When F on Te's site in Ag2CdSiTeSe3 (space group Cm) (in the growth that favours it most) is calculated with r2SCAN+rVV10 with HSE06 band edges, the formation energy in the +1 charge state with the Fermi level at the valence band maximum is 0.57 eV, the formation energy in the 0 charge state with the Fermi level at the valence band maximum is 1.76 eV and the formation energy in the -1 charge state with the Fermi level at the valence band maximum is 3.38 eV.

We ran DFT-HSE06 on Mn2S3 (space group C2/m) and found that its calculated spin-resolved band gap (one channel) is 2.22 eV.

We ran r2SCAN+U+rVV10 on monoclinic Cu5PuBr12 (space group #12) and found that its V/N is 25.7 Å³/atom.

We ran DFT-r2SCAN on phenacite-type Ge3N4 and found that its splitting of the top two valence bands is 0.00 eV.

When tetragonal Ta4CoNi (space group #97) is calculated with DFT-r2SCAN, the density of states at the Fermi level with spin-orbit coupling is 0.87 per eV per atom and the E_coh (SOC) is 6.77 eV atom⁻¹.

When monoclinic CaSbO2Cl (space group #11) (+2% biaxial (001) strain at constant perpendicular cell length) is calculated with evGW@r2SCAN, the calculated bandgap is 5.68 eV.

When tetragonal Y2Pd3CuGa4 (space group #115) is calculated with DFT-r2SCAN, the second-order elastic constant C11 is 123 GPa, the second-order elastic constant C12 is 99.7 GPa, the second-order elastic constant C13 is 116 GPa, the second-order elastic constant C33 is 126 GPa, the second-order elastic constant C44 is 34.0 GPa and the second-order elastic constant C66 is 26.2 GPa.

We ran r2SCAN+rVV10 on a neutral Mn interstitial in MnAt2 (space group C2/m) (36-atom cell) and found that its maximum host-atom displacement Δr_max is 0.269 Å.

We ran DFT-r2SCAN on a (10-10) slab of hexagonal CoAl6Ge2 (space group #189) (17.2 Å thin film) and found that its mean NN distance is 2.468 Å, its vertical distance between the film's topmost and bottommost nuclei is 15.68 Å and its smallest interatomic separation is 2.398 Å.

We ran DFT-PBEsol on monoclinic CdZn5S4Te2 (space group #8) and found that its V/N is 22.8 Å³/atom.

When monoclinic Sc2Se3 (space group #12) is calculated with r2SCANh, the V/N is 24.3 Å³/atom.

We ran DFT-r2SCAN on LuIrSi (space group Pnma) and found that its plasma frequency is 2.48 eV, its rms band velocity at the Fermi level is 3.74 ×10⁵ m/s, its ρ0λ product is 31.5 ×10⁻¹⁶ Ω m², its smallest principal plasma frequency is 1.95 eV, its plasma frequency along the direction where it is highest is 2.85 eV and its product of resistivity and electron mean free path along the most favourable axis is 24.6 ×10⁻¹⁶ Ω m².

When monoclinic CuMg2InSe4 (space group #8) is calculated with r2SCAN+rVV10, the mass per unit volume is 4.48 g/cm³, the energy relative to competing phases is 45 meV per atom and the cohesive energy per atom is 3.61 eV atom⁻¹.

We ran r2SCAN + spin-orbit coupling on negative charge carriers (e⁻) in rhombohedral Ca2BiSbO6 (space group #146) and found that its Seebeck coefficient S at T = 300 K and doping concentration 1e+18 cm⁻³ is -574 μV K⁻¹, its Seebeck coefficient S at T = 300 K and doping concentration 1e+19 cm⁻³ is -377 μV K⁻¹, its Seebeck coefficient S at T = 300 K and doping concentration 1e+20 cm⁻³ is -191 μV K⁻¹ and its Seebeck coefficient S at T = 300 K and doping concentration 1e+21 cm⁻³ is -66 μV K⁻¹.

When monoclinic Cu2CdGeSeS3 (space group #8) is calculated with DFT-r2SCAN (remark: signs depend on the cell's orientation), the piezoelectric charge constant (d11) is 0.4 pC/N, the piezoelectric charge constant (d12) is -0.1 pC/N, the piezoelectric charge constant (d13) is -0.3 pC/N, the piezoelectric charge constant (d15) is 6.5 pC/N, the piezoelectric charge constant (d24) is -5.1 pC/N and the piezoelectric charge constant (d26) is -1.0 pC/N.

We ran DFT-HSE06 on trigonal PbSbAsO6 (space group #149) (in the BaSbAsO6 lattice) and found that its effective mass of electrons is 0.34 m₀.